At the DFT-r2SCAN level, Sn3CuSr (space group I4mm, #107) shows a reflectance (450 nm) of 62 %, a reflectance (550 nm) of 59 %, a reflectance (633 nm) of 59 % and a reflectance (650 nm) of 59 %.
According to DFT-r2SCAN, ZnTi4PN2 (space group P-6m2, #187) has a reflectance (450 nm) of 54 %, a reflectance (550 nm) of 50 %, a reflectance (633 nm) of 50 % and a reflectance (650 nm) of 51 %.
According to DFT-r2SCAN, InBa (space group Cmcm, #63) has a reflectance (450 nm) of 57 %, a reflectance (550 nm) of 53 %, a reflectance (633 nm) of 50 % and a reflectance (650 nm) of 50 %.
According to DFT-r2SCAN, RhCu5Au6 (space group Immm) has a reflectance (450 nm) of 56 %, a reflectance (550 nm) of 66 %, a reflectance (633 nm) of 69 % and a reflectance (650 nm) of 69 %.
At the DFT-r2SCAN level, Sc6C2PS3 (space group C2/m, #12) shows a reflectance (450 nm) of 36 %, a reflectance (550 nm) of 38 %, a reflectance (633 nm) of 37 % and a reflectance (650 nm) of 36 %.
According to DFT-r2SCAN, BiAgPd2 (space group P4/mmm, #123) has a reflectance (450 nm) of 59 %, a reflectance (550 nm) of 61 %, a reflectance (633 nm) of 59 % and a reflectance (650 nm) of 58 %.
At the DFT-r2SCAN level, TaZr2 (space group Cm, #8) shows a reflectance (450 nm) of 49 %, a reflectance (550 nm) of 52 %, a reflectance (633 nm) of 59 % and a reflectance (650 nm) of 60 %.
According to DFT-r2SCAN, Pd6ScAs (space group P4/mmm, #123) has a reflectance (450 nm) of 60 %, a reflectance (550 nm) of 59 %, a reflectance (633 nm) of 57 % and a reflectance (650 nm) of 56 %.